Simulation summary

| formula | space group | system | theory | longest distance from O to its first shell of neighbours [Å] | strain normal to the (100) plane [%] |
|---|---|---|---|---|---|
| Ag2Mo2O7 (silver dimolybdate) | P-1 | biaxially strained by -2% in the (100) plane | HSE06 | 2.077 | 1.399 |